Computed values

| Crystal | Space group | Theory | Unscreened Drude ħω_p [eV] | Minimum unscreened ħω_p over polarizations [eV] | Lowest plasmon frequency [eV] | Solar absorptance of an opaque sample [%] | Light transmittance τ_v of a 10 nm layer [%] | Width of the photon-energy range with hyperbolic dispersion [eV] |
|---|---|---|---|---|---|---|---|---|
| Sn3AlHf2 | Amm2, #38 | r2SCAN meta-GGA | 3.52 | 2.78 | 15.96 | 44 | 18 | 0.00 |